Simulation summary

LuSn₂NbO₆ (#146) / r2SCAN / conventional cell volume (hexagonal axes) 537.9 Å³ / number of atoms in the cell 30 / volume per atom 17.93 Å³
Pt₃GeO₄ (#8) / rev-vdW-DF2 / volume of the unit cell (Z = 2) 214.6 Å³
ZrSiS4 (R-3m) / r2SCAN / unit cell volume (hexagonal axes) 319.9 Å³ / number of formula units Z 3 / volume per atom 17.77 Å³
Pd₃Au (#139) / SevenNet-0 (machine-learned potential) / cell volume V 128.6 Å³ / number of atoms in the cell 8 / volume per atom 16.08 Å³
BaGaGeH (#156) / MACE-MPA-0 (machine-learned potential) / unit-cell volume (4 atoms) 86.55 Å³
TaCo₃ (#139) / r2SCAN+rVV10 / unit cell volume (8 atoms) 95.92 Å³
Bi4Se5S (Pm) / PBE+D3(BJ) / cell volume V (10 atoms) 278.1 Å³
Gd₂Co₂Pb₅Si (#38) / PBEsol / unit cell volume (Z = 2) 465.8 Å³
YPdAs (F-43m) / HSE06 / volume of the conventional unit cell 253.8 Å³ / number of formula units Z 4
MgCdSnGeO6 (R3) / PBEsol / unit cell volume (hexagonal axes) 341.1 Å³ / number of atoms in the cell 30
PtZnAl₂ (#63) / r2SCAN / volume of the conventional unit cell 249.6 Å³ / number of atoms in the cell 16 / volume per atom 15.60 Å³
V3C (Cmcm) / r2SCAN / volume of the conventional unit cell (16 atoms) 171.5 Å³
Zr₃Ir₆FeCo₂ (#12) / PET-OMat-S (machine-learned potential) (remark: not the ground state) / unit cell volume (24 atoms) 358.2 Å³ / volume per atom 14.93 Å³
GeSiO₄ (#3) / r2SCAN / conventional cell volume 235.2 Å³ / number of formula units Z 3
Hf₃N (#166) / r2SCAN / conventional cell volume (hexagonal axes, Z = 3) 206.5 Å³ / volume per atom 17.21 Å³
FePt₅ (#123) / r2SCAN / conventional cell volume 89.16 Å³ / number of atoms in the cell 6
Ba6SiGeO10 (I-42m) / r2SCAN / volume of the unit cell (36 atoms) 611.8 Å³
PdAg₃Zn₄ (#123) / r2SCAN / unit cell volume (Z = 1) 121.0 Å³ / volume per atom 15.13 Å³
La₄AgIn (#123) / r2SCAN / volume of the unit cell (6 atoms) 188.8 Å³
elpasolite Cs₂KAlF₆ (#225) / r2SCAN / unit cell volume 697.2 Å³ / number of formula units Z 4
SiOSe (#14) / r2SCAN+rVV10 / unit-cell volume (12 atoms) 251.4 Å³
RuPtO₄ (#65) / r2SCAN / unit cell volume 128.3 Å³ / number of atoms in the cell 12
Al₂PAs (#5) / PBE / cell volume V 531.3 Å³ / number of formula units Z 6
Ru₅Co₂Ni₅ (#12) / PBEsol / unit cell volume (Z = 2) 278.6 Å³